First-principles data

With SevenNet-l3i5 (machine-learned potential), we obtain for As1 In2 N1 (space group No. 115) a unit cell volume of 86.13 Å³ and a number of formula units Z of 1. With r2SCAN+rVV10, we obtain for As2 Mn5 Pt1 (space group No. 11) a unit cell volume (16 atoms) of 247.0 Å³. With r2SCAN, we obtain for Sr3Zn3Al8 (space group Immm) a unit cell volume of 595.6 Å³ and a number of formula units Z of 2. With r2SCAN, we obtain for Hf3B (space group Pmc21) a unit cell volume (Z = 4) of 283.2 Å³ and a volume per atom of 17.70 Å³. With r2SCAN, we obtain for CoAl4 (space group R-3m) a unit cell volume (hexagonal axes) of 216.4 Å³ and a number of atoms in the cell of 15. Calculations on MnP-type IrSi (space group Pnma) with PBEsol yield a unit cell volume of 112.4 Å³, a number of atoms in the cell of 8 and a volume per atom of 14.05 Å³. Calculations on Hf2SnSb3 (space group P-4m2) with HSE03 yield a unit cell volume of 142.2 Å³ and a number of formula units Z of 1. Calculations on Lu1 Rb2 S4 Sc1 (space group No. 10) with optB88-vdW yield a unit cell volume of 200.7 Å³ and a number of atoms in the cell of 8. Calculations on Co1 N4 V1 W1 (space group No. 91) with r2SCAN yield a unit cell volume of 287.0 Å³ and a number of atoms in the cell of 28. With r2SCAN-L, we obtain for LaZrPd6 (space group P4/mmm) a unit cell volume (Z = 1) of 140.5 Å³. With HSE06+D3, we obtain for Au2 Ba3 Lu2 O5 (space group No. 139) a unit cell volume (24 atoms) of 466.3 Å³. With LDA, we obtain for Si1 Ti1 (space group No. 65) (remark: doubtful: a label or description may not fit the structure that was computed) a unit cell volume (4 atoms) of 55.17 Å³.